Calculated properties

hexagonal B1 Mg2 N3 Zn1 (space group P6_3/mmc) by DFT (r2SCAN) => u_rms,∥c(N, 298 K) 0.077 angstrom, rms thermal displacement of N atoms normal to the c axis at 298 K 0.085 angstrom
NaCl-type indium(III) arsenide by DFT (r2SCAN) => free-carrier plasma frequency 6.86 eV, RMS Fermi velocity 8.52 ×10⁵ m/s, ρ·λ 9.78 ×10⁻¹⁶ Ω m²
RhClBr2 (space group C2/m) by PBEsol+DMFT => calculated energy band gap 1.70 eV
monoclinic Br4 I1 In5 (space group C2/m) by DFT (r2SCAN) => ⟨d⟩ from the In site to its 6 NNs 3.349 angstrom
Sr3BiP (space group Pnma), (010) surface, ending in half a plane of SrBi over Sr by r2SCAN+rVV10 => occupied surface-state level above the bulk VBM 0.41 eV, depth of empty surface states below the conduction band minimum 0.28 eV, mean in-plane tensile surface stress 0.0 N/m
1T-platinum(IV) sulfide, F_S by r2SCAN+rVV10 with HSE06 band edges => no. of unpaired e⁻ (charge +1) 0.00, no. of unpaired e⁻ (charge 0) 1, no. of unpaired e⁻ (charge -1) 0.00
tetragonal CrN (chromium mononitride) (space group I4/mmm), under biaxial strain of +2% in the (110) plane, other dimensions fixed by hybrid DFT (HSE06) => net spin moment 0.00 μB per atom
orthorhombic Cl5 Cs1 Mg1 Rb2 (space group Immm) by r2SCAN+rVV10 => distance to the convex hull 9 meV/atom, cohesive energy per atom 3.51 eV per atom, ρ 3.02 g/cc